DFT results

At the optB86b-vdW level, Co2O4Zn in Fd-3m, no. 227 shows a conventional cell volume of 530.3 Å³, a number of formula units Z of 8 and a volume per atom of 9.470 Å³.